Simulation summary

r2SCAN predicts that Sr2IrAgC in No. 123 has an interband ε2 (3 eV) of 6.3 and an interband ε2 (5 eV) of 3.4.
r2SCAN gives Y3NiAg2In3 in P-62m an interband ε2 (3 eV) of 14 and an interband ε2 (5 eV) of 6.5.
r2SCAN predicts that La3Mg4Pd4 in No. 71 has an interband ε2 (3 eV) of 9.9 and an interband ε2 (5 eV) of 5.3.
r2SCAN predicts that SrNi10P6 in No. 62 has an interband ε2 (3 eV) of 9.5 and an interband ε2 (5 eV) of 6.8.
r2SCAN+rVV10 predicts that PdAuTe4 in No. 12 has an interband ε2 (3 eV) of 6.7 and an interband ε2 (5 eV) of 4.0.
r2SCAN gives CuAu4Zn2Ge in No. 166 an interband ε2 (0.5 eV) of 59, an interband ε2 (0.75 eV) of 48, an interband ε2 (1 eV) of 36, an interband ε2 (1.25 eV) of 37, an interband ε2 (1.5 eV) of 34 and an interband ε2 (2 eV) of 23.
r2SCAN predicts that Pt6Cu5Ga in No. 71 has an interband ε2 (3 eV) of 14 and an interband ε2 (5 eV) of 5.4.
r2SCAN gives Sr3Au2 in P4/mbm an interband ε2 (0.5 eV) of 54, an interband ε2 (0.75 eV) of 50, an interband ε2 (1 eV) of 40, an interband ε2 (1.25 eV) of 28, an interband ε2 (1.5 eV) of 19 and an interband ε2 (2 eV) of 7.8.